First-principles data

Pb3SSeTe in No. 44 / PBE (remark: doubtful) / electron effective mass: 0.15 m_e
BrLiO3 in No. 160 / PBE+D3 / electron effective mass: 1.75 m_e
lutetium orthoarsenate in No. 141 / r2SCAN / electron effective mass: 0.42 m_e
Mg3SSe5Zn3 in No. 8, +1.5% biaxial strain parallel to (001) / LDA / electron effective mass: 0.13 m_e